DFT results

With GGA-PBEsol, we obtain for ScTaW2C4 in P6_3mc, #186 a magnetic moment of 0.00 μB per formula unit.
Calculations on Ni$_{2}$Rh$_{3}$O$_{8}$ in #166 with r2SCAN+U yield a magnetic moment per formula unit of 3.00 μB.
Calculations on perovskite FeTiO3 in Pnma with r2SCANh yield a magnetic moment per formula unit of 0.00 μB.
Calculations on Rb2VCl3F in Immm with HSE (remark: not the ground state) yield a magnetic moment of 3.00 μB/formula unit.
Calculations on BaLaThCuAu2Bi4 in Cc with r2SCAN+rVV10 yield a M$_{tot}$ per f.u. of 0.00 μB.
Calculations on Sr$_{2}$K$_{2}$NiO$_{2}$S$_{2}$ in #139 with GGA-PBEsol (remark: another spin order may be lower) yield a total spin moment of 0.94 μB/formula unit.
Calculations on SrSmNiO4 in I4mm with r²SCAN (remark: 4f moments left out; the magnetic order is undecided) yield a magnetic moment of 1.00 μB/formula unit.
Calculations on SrMnSO2 in P4/mmm with GGA-PBEsol yield a net moment per formula unit of 0.00 μB.
With r2SCAN+rVV10, we obtain for PbFCl-type CaHCl in #129 a total moment μ$_{tot}$ of 0.00 μB per formula unit.
Calculations on RhSiTe in #14 with r2SCAN+rVV10 yield a total magnetic moment of 0.00 μB per formula unit.
With HSEsol, we obtain for Sr$_{7}$PdSc$_{16}$Se$_{32}$ in #2 a net moment per formula unit of 0.00 μB.
With r²SCAN, we obtain for LiCo$_{2}$VO$_{6}$ in #12 a magnetic moment of 0.00 μB per formula unit.